DFT results

Within DFT-r2SCAN, Au2Cu4Pt3 (C2/m) is found to have a reflectance at 450 nm of 56 %, a reflectance at 550 nm of 63 %, a reflectance at 633 nm of 66 % and a reflectance at 650 nm of 66 %.
S2SnTe3Y6 (C2/m) was studied in r²SCAN+rVV10, where its reflectance at 450 nm equals 31 %, its reflectance at 550 nm equals 33 %, its reflectance at 633 nm equals 33 % and its reflectance at 650 nm equals 33 %.
Ag3MgPd12 (P4/mmm) was studied in DFT-r2SCAN, where its reflectance at 450 nm equals 60 %, its reflectance at 550 nm equals 63 %, its reflectance at 633 nm equals 65 % and its reflectance at 650 nm equals 66 %.
Within DFT-r2SCAN, Au2In2Zn (Pmmn) is found to have a reflectance at 450 nm of 69 %, a reflectance at 550 nm of 68 %, a reflectance at 633 nm of 73 % and a reflectance at 650 nm of 73 %.